DFT results

Ba$_5$Y$_8$Ni$_4$O$_{21}$ [I4/m, No. 87] by r2SCAN+U → elastic shear modulus 68.3 GPa, Young modulus 175 GPa, ν 0.28, crystal density 6.11 g/cm3, K 133 GPa, universal anisotropic index 0.31
Zn$_4$O(AsO$_4$)$_2$ [P2$_1$/c, No. 14], N dopant on an O site, Wyck. 4e, frac. coords [0.28, 0.18, 0.15] by r2SCAN with HSE06 band edges → full width at half maximum of the emission band at room temperature for electron capture at charge 0 0.65 eV